DFT results

We ran r²SCAN+D3(BJ)-ATM on K2Li2SnTe4 (space group C222) and found that its volume of the conventional unit cell (Z = 2) is 608.6 Å³ and its volume per atom is 33.81 Å³.

We ran r2SCAN meta-GGA on SnV₇ (space group I4/mmm, No. 139) and found that its cell volume V is 227.4 Å³ and its number of atoms in the cell is 16.

When AsCr₂HK₂O₁₀ (space group P3₂21, No. 154) is calculated with r2SCAN meta-GGA, the unit-cell volume (Z = 3) is 727.7 Å³.

We ran MEAM (force field) on Co₂MnNi (space group Pmm2, No. 25) and found that its unit cell volume (Z = 1) is 45.02 Å³.

We ran r2SCAN meta-GGA on PbPt₂Sc₂ (space group P4/mbm, No. 127) and found that its cell volume V is 195.3 Å³ and its number of formula units Z is 2.

We ran DFT (PBEsol) on L12 PdCu3 (space group Pm-3m) and found that its unit cell volume (4 atoms) is 48.76 Å³.

When CsLi₂RbTe₂ (space group P4mm, No. 99) is calculated with DFT (PBEsol), the unit cell volume is 196.4 Å³ and the number of formula units Z is 1.

When Ni₃O₅Sn (space group Pm, No. 6) is calculated with r²SCAN+U+rVV10, the unit cell volume (Z = 8) is 729.4 Å³.

We ran DFT (PBEsol) on CCrFe₂Sc (space group P4/mmm, No. 123) (remark: doubtful) and found that its unit-cell volume (5 atoms) is 56.26 Å³.

We ran r2SCAN meta-GGA on Al₃As₄In (space group P4̄3m, No. 215) and found that its volume of the unit cell is 193.1 Å³, its number of formula units Z is 1 and its volume per atom is 24.13 Å³.

We ran DFT (PBEsol) on AuPt₄ (space group C2/m, No. 12) and found that its unit cell volume (10 atoms) is 153.9 Å³ and its volume per atom is 15.39 Å³.

We ran DFT (PBEsol) on Pd (space group I4/mmm) and found that its cell volume V is 29.46 Å³, its number of atoms in the cell is 2 and its volume per atom is 14.73 Å³.